{"compound": "PdTa", "space_group": "P4/nmm", "system": "[100] axis strained uniaxially by -0.8%", "method": "HSE06 hybrid DFT", "lowest optical phonon at the zone centre (negative if imaginary) [cm⁻¹]": 137.7}
{"compound": "Ga₅C₃N", "space_group": "P6₃mc", "method": "PET-MAD-S 1.6 (machine-learned potential)", "elastic constant C44 [GPa]": 89.10, "Poisson's ratio (Hill average)": 0.231, "longitudinal speed of sound in a polycrystal [km/s]": 6.835, "transverse speed of sound in a polycrystal [km/s]": 4.043, "elastic Debye temperature [K]": 579.2}
{"compound": "cesium tetrachloroaurate(III) (CsAuCl₄)", "space_group": "C2/c", "system": "holes", "method": "HSE06 + SOC", "Seebeck coefficient at 600 K (doping 1e+18 per cm³) [μV/K]": 779, "Seebeck coefficient at 600 K (doping 1e+19 per cm³) [μV/K]": 581, "Seebeck coefficient at 600 K (doping 1e+20 per cm³) [μV/K]": 382, "Seebeck coefficient at 600 K (doping 1e+21 per cm³) [μV/K]": 186}
{"compound": "CrMnMg₆O₈", "space_group": "P4/mmm", "method": "r2SCAN+U", "quadrupole coupling size (Cr) [MHz]": 17.4, "highest NQR line (Cr) [MHz]": 8.71}